Calculated properties

MnNiPtAl in F-43m was studied in PBEsol+DMFT, where its calculated VBM–CBM gap equals 0.00 eV. Within GGA-PBEsol, MgCd4SSe4 in R3m is found to have a calculated VBM–CBM gap of 0.77 eV. α-LiNH2 in I-4 was studied in GW (G0W0@r2SCAN), where its calculated VBM–CBM gap equals 6.62 eV. Within DSH, AgAlS2 in P3m1 (+2.25% shear, axes [0001] and [11-20]) is found to have a calculated VBM–CBM gap of 2.99 eV. In the lab, unstrained AgAlS2 (chalcopyrite, I-42d) shows a band gap of 3.13 eV. ZnSc2ZrN4 in I-4 was studied in DFT-LDA, where its calculated VBM–CBM gap equals 2.55 eV. NbWCu2Al4 in C222 (C222 atomic arrangement) was studied in HSE12s, where its calculated VBM–CBM gap equals 0.00 eV. Within r2SCAN meta-GGA, Ba4Mg3 in I4/mmm is found to have a calculated VBM–CBM gap of 0.00 eV. Within r2SCAN meta-GGA, CaNiP2 in I-4m2 is found to have a calculated VBM–CBM gap of 0.00 eV. BiCuSn2Se4 in R3m was studied in HSE06 hybrid DFT, where its calculated VBM–CBM gap equals 0.23 eV. Cs4GeSiS6 in Cm was studied in HSE06 hybrid DFT, where its calculated VBM–CBM gap equals 3.67 eV. Within PBE0, Zn2MoO4(SeO3) in P21 (on the r2SCAN structure) is found to have a calculated VBM–CBM gap of 6.06 eV. CdAlF6 in R-3m (on the lattice of CdTlF6) was studied in HSE12s, where its calculated VBM–CBM gap equals 0.00 eV. Within HSEsol, CdPb3S3Se in Pmmm is found to have a calculated VBM–CBM gap of 0.34 eV. Zn4MnSe5 in R3m was studied in HSE06 hybrid DFT, where its calculated VBM–CBM gap equals 2.49 eV. Within HSE06 hybrid DFT, (NH4)4(HTeOF3)(HTeSO5F3)(SO4) in P1 is found to have a calculated VBM–CBM gap of 6.14 eV. Within HSE06 hybrid DFT, the (001) surface plane of Ti3Ge in Cmcm (film 9.1 angstroms in thickness) is found to have a calculated VBM–CBM gap of 0.00 eV. Sr2Au3Pb in R-3m was studied in r2SCAN meta-GGA, where its calculated VBM–CBM gap equals 0.00 eV. PbSnSSe in P2/m was studied in SOGGA, where its calculated VBM–CBM gap equals 0.00 eV. Within HSE06 hybrid DFT, Cd2Hg2Zn4SeS7 in Pm (+4.5% shear, axes [010] and [001]) is found to have a calculated VBM–CBM gap of 1.72 eV. NaAlSe2 in C2/c was studied in r2SCAN meta-GGA, where its calculated VBM–CBM gap equals 3.04 eV. Within HSE06 hybrid DFT, a statistically disordered mixed crystal of CuxAg1−xAlTe2 (x = 0.25) in I-42d is found to have a calculated VBM–CBM gap of 2.12 eV. Within HSE06 hybrid DFT, BeAl2S4 in I-4 is found to have a calculated VBM–CBM gap of 3.93 eV. Within HSE06 hybrid DFT, BaZnMnSe3 in Cmcm is found to have a calculated VBM–CBM gap of 2.36 eV. Within GGA-PBEsol, LaTe2 in Pmmn (using the LaSe2 cell parameters) is found to have a calculated VBM–CBM gap of 0.00 eV. Tl5PaS4 in C2/m was studied in HSE06 hybrid DFT, where its calculated VBM–CBM gap equals 0.00 eV. Within HSE06 hybrid DFT, La6LuGaO in F-43m is found to have a calculated VBM–CBM gap of 0.00 eV. Rb2CrI5 in Cm was studied in HSE06 hybrid DFT, where its calculated VBM–CBM gap equals 1.48 eV. Within HSE06 hybrid DFT, Ti4GaGe in P4/mmm is found to have a calculated VBM–CBM gap of 0.00 eV. Within HSE06 hybrid DFT, CdCo2F6 in P-31m is found to have a calculated VBM–CBM gap of 3.99 eV. NaNCO in Cmcm (on the lattice of AgNCO) was studied in rVV10, where its calculated VBM–CBM gap equals 4.49 eV. Within HSE06 hybrid DFT, K2PdSe2 in Immm is found to have a calculated VBM–CBM gap of 1.65 eV. Gd6UO12 in R-3 was studied in HSE06 hybrid DFT, where its calculated VBM–CBM gap equals 3.60 eV.